Computed values

According to r²SCAN+rVV10, C10H12ClN3O3S (Cc) has a hole mass along an axis tilted 3° from [101] of 3.0 m_0, a hole mass along the b-axis of 6.2 m_0 and a hole mass along an axis tilted 10° from [10−1] of 22 m_0.
According to r²SCAN+rVV10, CsP2S2Se5Y (C2) has a hole eff. mass (10° from bc-plane normal) of 1.1 m_0, a hole mass along the b-axis of 1.4 m_0 and a m_h* (10° from c) of 4.4 m_0.
According to r²SCAN, the lithium terbium erbium selenide Li3Tb2ErSe6 (C2/m) has a hole effective mass m_h* normal to the (001) plane of 0.35 m_0, a m_h* (∥ a) of 1.9 m_0 and a hole mass along the b-axis of 1.9 m_0.
At the r²SCAN+rVV10 level, the rubidium potassium silver bromide RbKAgBr3 (P2_1/m) shows a hole mass along the b-axis of 1.7 m_0, an effective hole mass m_h parallel to [101] of 6.1 m_0 and a hole mass along an axis tilted 3° from [10−1] of 47 m_0.